Task: estimate the HSE06+D3 result for a neutral S vacancy in Na2Pb3S4 (space group C2/m).
Answer: M_tot(with vacancy) − M_tot(pristine) 0.00 μ_B

Q: What does r²SCAN give for a neutral V_O center in CaFe₄Mn₄O₂₄Sr₇ (space group No. 160)?
A: The M_tot(with vacancy) − M_tot(pristine) is 1.99 μ_B.

Q: What does LDA give for a neutral Vac_Rh center in Rh₆Ti₅V (space group No. 71)?
A: The M_tot(with vacancy) − M_tot(pristine) is 0.00 μ_B.

Q: What does r²SCAN give for a neutral V_Be center in BeCN₂ (space group No. 51)?
A: The M_tot(with vacancy) − M_tot(pristine) is 0.00 μ_B.